First-principles data

compound & space group & functional & result \\
\hline
ZnTm2BaO5 & Pnma, orthorhombic & r2SCAN+D3 & cell volume V 473.4 Å³; number of atoms in the cell 36 \\
simple cubic bismuth & - & PBE+SOC & unit cell volume 36.04 Å³; number of atoms in the cell 1 \\